We ran r2SCAN on MgThSbN (space group R-3m) and found that its magnetic moment is 0.00 μB per formula unit. When AcNp2O8 (space group Cm) is calculated with r²SCAN+U, the total magnetic moment is 1.00 μB/formula unit. When Zr2SiSb3 (space group P-4m2) is calculated with r2SCAN, the magnetic moment is 0.00 μB per formula unit. We ran r²SCAN-L on FePS4 (space group C2/m) (remark: other calculations of this phase find no net moment) and found that its total spin moment is 1.00 μB/formula unit. When Y2Zn3 (space group Cmcm) is calculated with r²SCAN+rVV10 (remark: the magnetic order is undecided), the total spin moment is 0.43 μB/formula unit. When ZnCdSb2 (space group P212121) is calculated with r²SCAN+rVV10, the total spin moment is 0.00 μB/formula unit. When InMn3C (space group Pm-3m) is calculated with LDA (remark: other calculations of this phase find no net moment), the magnetic moment is 6.31 μB/formula unit. When α-iron(II) sulfate is calculated with r2SCAN, the magnetic moment per formula unit is 0.00 μB. When ScAuBeS3 (space group P3m1) is calculated with r2SCAN, the total magnetization is 0.00 μB per formula unit. When Co4Ge5 (space group Pnma) is calculated with r2SCAN, the magnetic moment is 0.00 μB per formula unit. When V8Si3O16 (space group P-4m2) is calculated with r²SCAN+U, the net moment per formula unit is 0.00 μB. When Cs3AuN6 (space group P4/nbm) is calculated with r²SCAN+rVV10, the magnetic moment is 0.00 μB per formula unit. We ran r2SCAN on AlY2Te2Cl5 (space group C2/m) and found that its magnetic moment is 0.00 μB per formula unit. When Mn3ScS4 (space group R-3m) is calculated with optPBE-vdW, the magnetic moment is 0.00 μB per formula unit. We ran r2SCAN on RhKF4 (space group Cmcm) and found that its total magnetic moment is 0.00 μB per formula unit. When BaRbP (space group P63/mmc) is calculated with r²SCAN+rVV10, the net magnetic moment is 0.00 μB per formula unit. When Pd5HoGe3 (space group Amm2) is calculated with r2SCAN (remark: 4f moments left out), the net moment is 0.00 μB/formula unit. We ran SOGGA11 on RuTlNaF6 (space group F-43m) (remark: another spin order may be lower) and found that its net moment per formula unit is 2.00 μB. When Mn6Si (space group R-3m) is calculated with LDA (remark: another spin order may be lower), the magnetic moment per formula unit is 3.60 μB. We ran HSE06 on NaRuIrO6 (space group P312) and found that its net magnetic moment is 0.00 μB/formula unit. When Ag2NiF4 (space group Pbam) is calculated with r2SCAN, the magnetic moment is 0.00 μB/formula unit. We ran r2SCAN on La2Rh2Sn (space group P4/mbm) and found that its total spin moment is 0.00 μB per formula unit. When Mn2FeGe3 (space group Cmmm) is calculated with PBEsol, the net moment per formula unit is 5.27 μB. We ran r²SCAN+rVV10 on InGa6Sb29 (space group P3m1) and found that its magnetic moment is 0.00 μB/formula unit.